NbSnS₄ in P2/m by r²SCAN+D3(BJ) (remark: doubtful: the cell and its end members may not have kept one structure) → energy of mixing from SnS2 and NbS2 in the P-3m1 structure 70.64 meV/atom